DFT results

According to r2SCAN+U+rVV10, WMo2Cl12 [P-31m, trigonal] has a mean atomic spin moment of molybdenum including its induced spin density of 3 Bohr magnetons. At the r2SCAN+U level, RbBa2V2F11 [I4/mmm, tetragonal] shows a mean atomic spin moment of vanadium including its induced spin density of 2 Bohr magnetons. At the DFT (r2SCAN) level, Ba2RhTiO6 [Fm-3m, cubic] shows a mean atomic spin moment of rhodium including its induced spin density of 1 Bohr magnetons. At the DFT (r2SCAN) level, SrLaMnO4 [Cmcm] shows a mean atomic spin moment of manganese including its induced spin density of 3.98 Bohr magnetons. At the r2SCAN+U level, EuSi7N10 [Pc] shows a mean atomic spin moment of europium including its induced spin density of 7 Bohr magnetons. At the r2SCAN+U+rVV10 level, C6H20CuMnO16 [P-1, triclinic] shows a mean atomic spin moment of copper including its induced spin density of 1 Bohr magnetons and a mean atomic spin moment of manganese including its induced spin density of 5 Bohr magnetons. According to r2SCAN+U, MgCr2Sb2(PO4)4 [P-1, triclinic] has a mean atomic spin moment of chromium including its induced spin density of 4 Bohr magnetons. According to r2SCAN+rVV10, Hg3MnS4 [Pmn2_1, orthorhombic] has a mean atomic spin moment of manganese including its induced spin density of 5 Bohr magnetons. According to DFT (r2SCAN), Sc4MnAl3 [Pmmm, orthorhombic] has a mean atomic spin moment of manganese including its induced spin density of 2.78 Bohr magnetons. According to r2SCAN+U, Ag3Mn(PO4)2 [P-1, triclinic] has a mean atomic spin moment of manganese including its induced spin density of 4 Bohr magnetons. At the DFT (r2SCAN) level, NaBa3OsO6 [R-3c, rhombohedral] shows a mean atomic spin moment of osmium including its induced spin density of 3 Bohr magnetons. At the DFT (r2SCAN) level, RaSrCuO3 [C2/m, monoclinic] shows a mean atomic spin moment of copper including its induced spin density of 0.53 Bohr magnetons. At the DFT (r2SCAN) level, Hf6MnSe2 [P-62m, hexagonal] shows a mean atomic spin moment of manganese including its induced spin density of 2.03 Bohr magnetons. At the r2SCAN+U+rVV10 level, CuFeBr3Cl [P1] shows a mean atomic spin moment of iron including its induced spin density of 5 Bohr magnetons. According to r2SCAN+U, Sr2Eu(AsO4)2 [R-3m, rhombohedral] has a mean atomic spin moment of europium including its induced spin density of 6.99 Bohr magnetons. According to r2SCAN+U, manganese(III) oxyhydroxide (MnO(OH)) [Pnma, orthorhombic] has a mean atomic spin moment of manganese including its induced spin density of 4 Bohr magnetons. According to r2SCAN+rVV10, Rb2TcI4Cl2 [C2/m, monoclinic] has a mean atomic spin moment of technetium including its induced spin density of 3 Bohr magnetons. According to DFT (r2SCAN), LiRuF6 [R-3, rhombohedral] has a mean atomic spin moment of ruthenium including its induced spin density of 3 Bohr magnetons. According to r2SCAN+U, NiTi2O2(PO4)2 [P2_1/c, monoclinic] has a mean atomic spin moment of nickel including its induced spin density of 2 Bohr magnetons. According to r2SCAN+U+rVV10, FeSn2(BO3)2 [C2/m, monoclinic] has a mean atomic spin moment of iron including its induced spin density of 4 Bohr magnetons. According to r2SCAN+U, NiTiF6 [Fm-3m, cubic] has a mean atomic spin moment of nickel including its induced spin density of 2 Bohr magnetons. At the r2SCAN+U+rVV10 level, Fr2MnBr4 [P21/m] shows a mean atomic spin moment of manganese including its induced spin density of 5 Bohr magnetons. According to DFT (r2SCAN), Mn3InI8 [R-3m, rhombohedral] has a mean atomic spin moment of manganese including its induced spin density of 4.84 Bohr magnetons.